Simulation summary

InAlW2O8 (P-3m1) by r2SCAN+U shifted to the HSE06 gap → static index of refraction (electronic only) 1.93, ion-clamped dielectric constant 3.71, RI at 589 nm 1.98, double refraction at long wavelengths 0.034, birefringence (λ = 589 nm) 0.031, Abbe no. 26
potassium cerium telluride KCeTe₄ (No. 125) by r2SCAN+rVV10 shifted to the HSE06 gap → static index of refraction (electronic only) 2.85, ion-clamped dielectric constant 8.15, RI at 589 nm 3.12, double refraction at long wavelengths 0.759, birefringence (λ = 589 nm) 0.855, direct absorption edge (α = 1 μm⁻¹) 1.80 eV
O₉S₂U (No. 2) by r2SCAN shifted to the HSE06 gap → static index of refraction (electronic only) 1.68, ion-clamped dielectric constant 2.83, RI at 589 nm 1.70, double refraction at long wavelengths 0.100, birefringence (λ = 589 nm) 0.096, Abbe no. 45
nickel palladium vanadium oxide NiPdV₂O₈ (No. 164) by r2SCAN+U shifted to the HSE06 gap → static index of refraction (electronic only) 2.41, ion-clamped dielectric constant 5.83, RI at 589 nm 2.62, double refraction at long wavelengths 0.012, birefringence (λ = 589 nm) 0.069, direct absorption edge (α = 1 μm⁻¹) 2.81 eV
Ga₃GeNa₃O₈ (No. 166) by r2SCAN shifted to the HSE06 gap → static index of refraction (electronic only) 1.75, ion-clamped dielectric constant 3.07, RI at 589 nm 1.77, double refraction at long wavelengths 0.078, birefringence (λ = 589 nm) 0.082, Abbe no. 52
B₃CaHO₆ (No. 33) by r2SCAN shifted to the HSE06 gap → static index of refraction (electronic only) 1.61, ion-clamped dielectric constant 2.61, RI at 589 nm 1.63, double refraction at long wavelengths 0.032, birefringence (λ = 589 nm) 0.034, Abbe no. 86; vs experiment: B3CaHO6 (phase not stated): refractive index 1.65 (at 589 nm, greatest principal value)
cesium barium protactinium selenide Cs₂BaPaSe₄ (No. 10) by r2SCAN+rVV10 shifted to the HSE06 gap → static index of refraction (electronic only) 2.10, ion-clamped dielectric constant 4.43, RI at 589 nm 2.20, double refraction at long wavelengths 0.094, birefringence (λ = 589 nm) 0.124, direct absorption edge (α = 1 μm⁻¹) 2.47 eV
calcium magnesium titanium oxide CaMgTi₂O₆ (No. 15) by r2SCAN shifted to the HSE06 gap → static index of refraction (electronic only) 1.87, ion-clamped dielectric constant 3.48, RI at 589 nm 1.90, double refraction at long wavelengths 0.044, birefringence (λ = 589 nm) 0.046, Abbe no. 33